{"formula": "Tl3Sb2AsTe6", "sg": "C2/m, no. 12", "xc": "r2SCAN+rVV10", "Vzz(Sb) [×10²¹ V/m²]": -1.26, "asymmetry parameter of the electric field gradient at Sb": 0.16, "unsigned quadrupole coupling constant (QCC) of Sb [MHz]": 16.6, "Sb NQR frequency ν_NQR (highest line) [MHz]": 4.95, "Vzz(As) [×10²¹ V/m²]": -1.15, "asymmetry parameter of the electric field gradient at As": 0.55}